{"compound": "Ca(OH)2 (0001) [P-3m1] on a Pt (111) [Fm-3m] substrate, which rearranged", "method": "r2SCAN+rVV10", "remark": "an idealized interface; this method failed its lab check", "high-frequency (clamped-ion) inverse interface capacitance [m²/F]": -1.0, "clamped-ion equivalent oxide thickness change ΔEOT [Å]": -0.3}
{"compound": "P42/nmc HfO2(001), distorted by relaxation, on Fm-3m HfN(100)", "method": "r2SCAN+rVV10", "remark": "an idealized interface; this method failed its lab check", "high-frequency (clamped-ion) inverse interface capacitance [m²/F]": -1.3, "clamped-ion equivalent oxide thickness change ΔEOT [Å]": -0.4}